DFT results

| crystal | symmetry | method | lowest optical-branch frequency at the BZ center (negative for an imaginary mode) [cm^-1] |
|---|---|---|---|
| AgBi₃S₆ | P-1, no. 2 | PET-OMAD-S (machine-learned potential) | 35.23 |